Simulation summary

We ran GGA-PBEsol on AlP in P42/mnm (-1.5% biaxial strain in the (100) plane) and found that its frequency of the lowest Γ-point optical mode (negative values denote imaginary frequencies) is 44.89 cm⁻¹, its average electronic part of the relative permittivity is 8.139 and its directionally averaged long-wavelength refractive index is 2.853. Experimentally, unstrained AlP (zinc-blende, F-43m) has an electronic permittivity of 7.5. Experimentally, unstrained AlP (zincblende, F-43m) has a refractive index of 3 (300 K).

When YTiMoIr₂ in I4̄m2 is calculated with PET-OMat-S (machine-learned potential), the frequency of the lowest Γ-point optical mode (negative values denote imaginary frequencies) is 102.6 cm⁻¹.